First-principles data

[SevenNet-l3i5 (machine-learned potential)] PbHfO₃ (space group Imma, No. 74): cell volume V (20 atoms) = 283.3 Å³
[PET-OMat-S (machine-learned potential)] ZrIr2Ni (space group P4/mmm): unit cell volume (Z = 1) = 59.84 Å³
[r²SCAN+U] Cu₂Zn₂MnSnO₆ (space group Pm, No. 6): cell volume (Z = 1) = 151.7 Å³
[r²SCAN+U] MgCrPuO₆ (space group P-31c, No. 163): unit-cell volume (18 atoms) = 197.8 Å³